First-principles data

HfCaGeO₅ (C2/c, monoclinic), electrons
functional: HSE06 with spin–orbit coupling
thermoelectric power at 600 K and a carrier density of 1e+18 cm⁻³: -478 μV K⁻¹
thermoelectric power at 600 K and a carrier density of 1e+19 cm⁻³: -283 μV K⁻¹
thermoelectric power at 600 K and a carrier density of 1e+20 cm⁻³: -114 μV K⁻¹

Ag₂SrSiSe₄ (I222, orthorhombic)
functional: r²SCAN+rVV10 with independent particles and HSE06's gap, at long wavelengths
static birefringence Δn (IPA): 0.213
independent-particle refractive index in the long-wavelength limit: 2.60

amorphous 81SiO₂-19Li₂O (mol%)
functional: r²SCAN+rVV10
remark: a learned potential made the glass
mass density (ρ): 2.307 g/cm3
elastic modulus: 62.243 GPa
average cation coordination: 3.894
mean bond length: 1.732 Å
formation energy E_f: -2.850 eV atom⁻¹

C₁₄H₆F₈Si (C2/c, monoclinic)
functional: r²SCAN+rVV10
mean atomic volume: 11.0 Å^3/atom